First-principles data

Calculations on V4Cr [I4/m] with DFT-PBEsol yield a cell volume (10 atoms) of 125.4 Å³.